First-principles data

PBEsol, harmonic, at constant volume gives AlBaKF6 (F-43m) a harmonic Cv(298 K) from PBEsol of 189.9 J/(mol K).

a learned potential, harmonic, at constant volume, on a structure that the potential relaxed and DFT didn't gives LaAu3In4 (P4/mmm) (element: La) a harmonic phonon heat capacity at 298 K calculated with a machine-learned potential of 195.2 J/(mol K).